Computed values

With r²SCAN+rVV10, we obtain for orthorhombic Sn2Zn2La3 (space group Immm) a unit cell volume (Z = 2) of 394.8 Å³.
With r²SCAN+U, we obtain for HfMoO4 (space group P21/c) a cell volume (Z = 12) of 859.0 Å³.
With r²SCAN, we obtain for LaPt4Ag (space group F-43m) a unit-cell volume of 445.4 Å³ and a number of formula units Z of 4.
Calculations on chalcopyrite InCuS2 with HSE yield a unit cell volume (Z = 4) of 344.7 Å³.